DFT results

* Mg4Ni2GaAl (P-6m2): DFT (r2SCAN) interband part of Im ε(ω) at a photon energy of 3 eV 23, interband part of Im ε(ω) at a photon energy of 5 eV 5.3
* Ca5Ir19P12 (P-62m): DFT (r2SCAN) interband part of Im ε(ω) at a photon energy of 3 eV 14, interband part of Im ε(ω) at a photon energy of 5 eV 9.6
* Fe5Zn4 intermetallic (I4/mmm): DFT (r2SCAN) interband part of Im ε(ω) at a photon energy of 0.5 eV 81, interband part of Im ε(ω) at a photon energy of 0.75 eV 44, interband part of Im ε(ω) at a photon energy of 1 eV 31, interband part of Im ε(ω) at a photon energy of 1.25 eV 25, interband part of Im ε(ω) at a photon energy of 1.5 eV 21, interband part of Im ε(ω) at a photon energy of 2 eV 15
* SnAs2 (tin arsenide) (Pa-3): r²SCAN+rVV10 interband part of Im ε(ω) at a photon energy of 3 eV 20, interband part of Im ε(ω) at a photon energy of 5 eV 12
* BaPd4Ga4 intermetallic (I4/m): DFT (r2SCAN) interband part of Im ε(ω) at a photon energy of 3 eV 6.9, interband part of Im ε(ω) at a photon energy of 5 eV 6.1
* NiPd3Se8 (nickel palladium selenide) (C2/m): r²SCAN+rVV10 interband part of Im ε(ω) at a photon energy of 0.5 eV 54, interband part of Im ε(ω) at a photon energy of 0.75 eV 51, interband part of Im ε(ω) at a photon energy of 1 eV 44, interband part of Im ε(ω) at a photon energy of 1.25 eV 38, interband part of Im ε(ω) at a photon energy of 1.5 eV 33, interband part of Im ε(ω) at a photon energy of 2 eV 28
* Rh4AgZnGa2 intermetallic (P4/mmm): DFT (r2SCAN) interband part of Im ε(ω) at a photon energy of 0.5 eV 35, interband part of Im ε(ω) at a photon energy of 0.75 eV 25, interband part of Im ε(ω) at a photon energy of 1 eV 18, interband part of Im ε(ω) at a photon energy of 1.25 eV 16, interband part of Im ε(ω) at a photon energy of 1.5 eV 17, interband part of Im ε(ω) at a photon energy of 2 eV 18
* Cr2B (dichromium boride) (I4/mcm): DFT (r2SCAN) interband part of Im ε(ω) at a photon energy of 3 eV 22, interband part of Im ε(ω) at a photon energy of 5 eV 12
* BaNiAs (barium nickel arsenide) (Pnma): r²SCAN+rVV10 interband part of Im ε(ω) at a photon energy of 3 eV 6.9, interband part of Im ε(ω) at a photon energy of 5 eV 5.2
* ordered LaIr2Sb1.5As0.5 (P-4m2): DFT (r2SCAN) interband part of Im ε(ω) at a photon energy of 0.5 eV 51, interband part of Im ε(ω) at a photon energy of 0.75 eV 19, interband part of Im ε(ω) at a photon energy of 1 eV 19, interband part of Im ε(ω) at a photon energy of 1.25 eV 21, interband part of Im ε(ω) at a photon energy of 1.5 eV 20, interband part of Im ε(ω) at a photon energy of 2 eV 16
* Hf3PN6 (Cmc21): DFT (r2SCAN) interband part of Im ε(ω) at a photon energy of 0.5 eV 6.6, interband part of Im ε(ω) at a photon energy of 0.75 eV 3.3, interband part of Im ε(ω) at a photon energy of 1 eV 3.2, interband part of Im ε(ω) at a photon energy of 1.25 eV 3.0, interband part of Im ε(ω) at a photon energy of 1.5 eV 2.4, interband part of Im ε(ω) at a photon energy of 2 eV 1.4
* CaYMgAl intermetallic (P4mm): DFT (r2SCAN) interband part of Im ε(ω) at a photon energy of 0.5 eV 52, interband part of Im ε(ω) at a photon energy of 0.75 eV 38, interband part of Im ε(ω) at a photon energy of 1 eV 32, interband part of Im ε(ω) at a photon energy of 1.25 eV 30, interband part of Im ε(ω) at a photon energy of 1.5 eV 22, interband part of Im ε(ω) at a photon energy of 2 eV 16
* ordered Zr0.5Ti0.5Al (P4/mmm): DFT (r2SCAN) interband part of Im ε(ω) at a photon energy of 3 eV 15, interband part of Im ε(ω) at a photon energy of 5 eV 10
* VIr2Zn intermetallic (P4/mmm): DFT (r2SCAN) interband part of Im ε(ω) at a photon energy of 0.5 eV 30, interband part of Im ε(ω) at a photon energy of 0.75 eV 31, interband part of Im ε(ω) at a photon energy of 1 eV 25, interband part of Im ε(ω) at a photon energy of 1.25 eV 29, interband part of Im ε(ω) at a photon energy of 1.5 eV 34, interband part of Im ε(ω) at a photon energy of 2 eV 26
* BiPt2Se3 (bismuth platinum selenide) (P-3m1): r²SCAN+rVV10 interband part of Im ε(ω) at a photon energy of 0.5 eV 95, interband part of Im ε(ω) at a photon energy of 0.75 eV 48, interband part of Im ε(ω) at a photon energy of 1 eV 30, interband part of Im ε(ω) at a photon energy of 1.25 eV 18, interband part of Im ε(ω) at a photon energy of 1.5 eV 16, interband part of Im ε(ω) at a photon energy of 2 eV 17
* Y3Tl5 (Cmcm): DFT (r2SCAN) interband part of Im ε(ω) at a photon energy of 3 eV 13, interband part of Im ε(ω) at a photon energy of 5 eV 7.0
* FeNi2Ir intermetallic (P4/mmm): DFT (r2SCAN) interband part of Im ε(ω) at a photon energy of 0.5 eV 47, interband part of Im ε(ω) at a photon energy of 0.75 eV 41, interband part of Im ε(ω) at a photon energy of 1 eV 53, interband part of Im ε(ω) at a photon energy of 1.25 eV 40, interband part of Im ε(ω) at a photon energy of 1.5 eV 40, interband part of Im ε(ω) at a photon energy of 2 eV 35
* SrHf3N4 (strontium hafnium nitride) (P63/mmc): DFT (r2SCAN) interband part of Im ε(ω) at a photon energy of 3 eV 2.5, interband part of Im ε(ω) at a photon energy of 5 eV 4.6
* Zr6BP2 (P-62m): DFT (r2SCAN) interband part of Im ε(ω) at a photon energy of 0.5 eV 37, interband part of Im ε(ω) at a photon energy of 0.75 eV 31, interband part of Im ε(ω) at a photon energy of 1 eV 29, interband part of Im ε(ω) at a photon energy of 1.25 eV 33, interband part of Im ε(ω) at a photon energy of 1.5 eV 33, interband part of Im ε(ω) at a photon energy of 2 eV 27
* La3Ga8 intermetallic (Immm): DFT (r2SCAN) interband part of Im ε(ω) at a photon energy of 0.5 eV 53, interband part of Im ε(ω) at a photon energy of 0.75 eV 46, interband part of Im ε(ω) at a photon energy of 1 eV 29, interband part of Im ε(ω) at a photon energy of 1.25 eV 30, interband part of Im ε(ω) at a photon energy of 1.5 eV 34, interband part of Im ε(ω) at a photon energy of 2 eV 25
* Mg2Rh5ZnAs2 (P4/mbm): DFT (r2SCAN) interband part of Im ε(ω) at a photon energy of 0.5 eV 66, interband part of Im ε(ω) at a photon energy of 0.75 eV 50, interband part of Im ε(ω) at a photon energy of 1 eV 38, interband part of Im ε(ω) at a photon energy of 1.25 eV 26, interband part of Im ε(ω) at a photon energy of 1.5 eV 21, interband part of Im ε(ω) at a photon energy of 2 eV 15
* ordered SrGa0.5Al0.5 (P21/m): DFT (r2SCAN) interband part of Im ε(ω) at a photon energy of 0.5 eV 24, interband part of Im ε(ω) at a photon energy of 0.75 eV 17, interband part of Im ε(ω) at a photon energy of 1 eV 16, interband part of Im ε(ω) at a photon energy of 1.25 eV 21, interband part of Im ε(ω) at a photon energy of 1.5 eV 16, interband part of Im ε(ω) at a photon energy of 2 eV 11
* BaPt6Al12 intermetallic (R-3m): DFT (r2SCAN) interband part of Im ε(ω) at a photon energy of 0.5 eV 39, interband part of Im ε(ω) at a photon energy of 0.75 eV 33, interband part of Im ε(ω) at a photon energy of 1 eV 37, interband part of Im ε(ω) at a photon energy of 1.25 eV 32, interband part of Im ε(ω) at a photon energy of 1.5 eV 31, interband part of Im ε(ω) at a photon energy of 2 eV 24
* VRhSb (vanadium rhodium antimonide) (F-43m): DFT (r2SCAN) interband part of Im ε(ω) at a photon energy of 3 eV 17, interband part of Im ε(ω) at a photon energy of 5 eV 6.9